First-principles data

Q: What does r2SCAN+rVV10 give for monoclinic TiNa2O3 (space group P21/c, monoclinic)?
A: The magnetic moment per formula unit is 0.00 μB.

Q: What does MS1 give for orthorhombic Sn2Pu (space group Cmmm, orthorhombic)?
A: The net moment per formula unit is 0.00 μB.

Task: estimate the DFT-r2SCAN result for cubic SnTi2Mg (space group Fm-3m, cubic).
Answer: total spin moment 0.00 μB/formula unit

Task: estimate the r2SCAN+U result for triclinic MoCrF5 (space group P-1, triclinic).
Answer: total spin moment per formula unit 0.00 μB

Task: estimate the SOGGA11 result for hexagonal In3Co3Pd2 (space group P-62m, hexagonal) (remark: another spin order may be lower).
Answer: net moment 4.10 μB/formula unit

Q: What does SCAN+rVV10 give for tetragonal MnS (space group I-4m2, tetragonal)?
A: The total spin moment per formula unit is 0.00 μB.

Task: estimate the PBE+D3(BJ) result for hexagonal SbVTe4 (space group P-6m2, hexagonal) (remark: another spin order may be lower).
Answer: total spin moment 0.88 μB/formula unit

Task: estimate the DFT-HSE06 result for Au17GaAl18S36 (space group Amm2).
Answer: total magnetic moment per formula unit 0.00 μB

Task: estimate the DFT-r2SCAN result for cubic Co4MgTh (space group F-43m, cubic).
Answer: M_tot 4.37 μB per formula unit

Task: estimate the r2SCAN+rVV10 result for WOSe (space group P312).
Answer: magnetic moment 0.00 μB/formula unit

Q: What does DFT-r2SCAN give for T′-CuLa2O4?
A: The total spin moment is 0.00 μB/formula unit.

Q: What does r2SCAN+D3(BJ) give for MnCoO4 (space group P21) (remark: another spin order may be lower)?
A: The net moment is 4.00 μB/formula unit.

Task: estimate the r2SCAN+rVV10 result for monoclinic Al2Sr3As3P (space group C2, monoclinic).
Answer: magnetic moment per formula unit 0.00 μB

Task: estimate the PBEsol+SOC result for tetragonal InV2FeN (space group P4/mmm, tetragonal) (remark: another spin order may be lower).
Answer: net magnetic moment 1.75 μB/formula unit

Task: estimate the DFT-r2SCAN result for CeNb2C3 (space group P-3m1).
Answer: net moment per formula unit 0.00 μB

Task: estimate the DFT-r2SCAN result for monoclinic RhNi3Co (space group C2/c, monoclinic).
Answer: total magnetic moment per formula unit 5.04 μ_B

Task: estimate the DFT-r2SCAN result for orthorhombic Ni2Fe (space group Pmma, orthorhombic).
Answer: magnetic moment 4.4 μB per formula unit

Q: What does r2SCAN+rVV10 give for calcite-type GaBO3 (space group R-3c, rhombohedral)?
A: The total magnetic moment per formula unit is 0.00 μB.

Task: estimate the r2SCAN+U result for CuMg3O4 (space group I4/mcm).
Answer: total magnetic moment per formula unit 0.00 μ_B

Q: What does DFT-PBEsol give for alpha-Sr2CrO4 (space group I4/mmm) (remark: other calculations of this phase find no net moment)?
A: The magnetic moment is 1.97 μB/formula unit.

Q: What does DFT-r2SCAN give for orthorhombic Co6MnTi5 (space group Cmmm, orthorhombic)?
A: The magnetic moment is 8.66 μB per formula unit.

Task: estimate the WC result for tetragonal NiPtCoMn3 (space group P4mm, tetragonal) (remark: another spin order may be lower).
Answer: total magnetic moment per formula unit 13.34 μ_B

Task: estimate the r2SCAN+rVV10 result for LaOs2B2 (space group Fddd).
Answer: total magnetic moment per formula unit 0.00 μB

Task: estimate the vdW-DF-cx result for AgNi2IO6 (space group R3) (remark: not the ground state).
Answer: total spin moment 4.0 μB per formula unit